Calculated properties

With r²SCAN+rVV10, we obtain for C4H6Ag2F6O7S2 [P-1] a d_NN(H–O) of 0.98 Å, a d_NN(H–C) of 1.09 Å, a d_NN(C–F) of 1.33 Å, a d_NN(O–S) of 1.45 Å and a d_NN(Ag–O) of 2.39 Å. With DFT (r2SCAN), we obtain for In3Ir2Ti2Hf [Amm2] a formation enthalpy of -0.63 eV per atom. With r²SCAN+rVV10, we obtain for CuNiSr2Sb2 [P-6m2] a K_0 of 60 GPa. With hybrid DFT (HSE06), we obtain for ThCs2Br2I4 [C2/m] a calculated lowest direct bandgap of 4.174 eV. With r²SCAN with HSE06 band edges, we obtain for Ca2N on Cd2SeTe(001) (remark: this method failed its lab check) an E_c − E_F at the interface of 0.02 eV and an E_F − E_v at the interface of 1.08 eV. Calculations on La3Si [Pnma] with DFT (r2SCAN) yield a formation enthalpy of -0.45 eV per atom. Calculations on Zn2MnCa2As2O2 [I4/mmm] with DFT (r2SCAN) (remark: the magnetic order is undecided) yield a largest atom-resolved magnetic moment of 3.85 μ_B, a magnetisation μ_0M of 0.00 T, a Fermi-level spin polarization magnitude of 0.00 % and a FM stabilisation energy against the most favourable competing order of -8 meV per magnetic atom. Calculations on C5H11NO2 [P21/c] with MGGAC (remark: doubtful) yield a hole eff. mass (directional harmonic avg.) of 5.067 m0.